Ga$_{10}$N$_8$AsP [C222] by PBEsol => cell volume per atom 13.0 Å³/atom
HfTa$_5$Mo$_4$ [P4/mmm] by r2SCAN => cell volume per atom 17.3 Å³/atom
K$_2$PbO$_2$ [P-1] by r2SCAN => cell volume per atom 22.5 Å³/atom
Al$_2$Ga$_2$S$_5$Se [C2], -1.5% isotropic strain within the (001) plane by HSE06 => cell volume per atom 17.7 Å³/atom
HfAuCuZn [F-43m] by WC => cell volume per atom 15.6 Å³/atom
La$_3$YAg$_4$Te$_8$ [P1] by r2SCAN => cell volume per atom 32.4 Å³/atom
Ag$_2$Ir$_5$ [I4/mmm] by PET-MAD-S 1.6 (machine-learned potential) => cell volume per atom 15.1 Å³/atom
LuCuO$_2$ [P6$_3$/mmc] by r2SCAN => cell volume per atom 14.5 Å³/atom